{"formula": "Zr2FePt3Si4", "sg": "P-4m2", "xc": "r2SCAN meta-GGA", "volume magnetization μ_0M [T]": 0.044, "spin polarization at the Fermi level [%]": -4}